Calculated properties

formula	symmetry	functional	remark	result
a-Si$_{0.81}$Al$_{0.12}$Zr$_{0.07}$O$_{x}$N$_{y}$ (N/(N+O) = 0.66)	-	r²SCAN+rVV10	a learned potential made the glass	average Z*(Al) 2.88 e; average Z*(N) -2.40 e; average Z*(O) -2.01 e; average Z*(Si) 3.27 e; average Z*(Zr) 4.40 e
cubic Ba$_{2}$LaFeO$_{6}$	Fm$\bar{3}$m, cubic	r²SCAN+U	-	3d-projected electron count per Fe site in the occupied bands 5.6; iron 3d band centre (filled states only, valence band top at zero) -5.27 eV; 2p-projected electron count per O site in the occupied bands 5.0; oxygen 2p band centre (filled states only, valence band top at zero) -1.71 eV
trigonal K$_{4}$TlVMo$_{2}$O$_{12}$	P$\bar{3}$, trigonal	r2SCAN meta-GGA	-	volume 18.0 Å³ per atom
orthorhombic Y$_{2}$CrO$_{5}$	Pnma, orthorhombic	r²SCAN+U	-	Pugh's ratio B/G 2.03; P-wave velocity V$_{P}$ 6.98 km/s; transverse elastic wave velocity v$_{t}$ 3.80 km/s; mean sound speed 4.24 km/s; Θ$_{D}$ 536 K; glass limit of κ$_{lat}$ 1.5 W/mK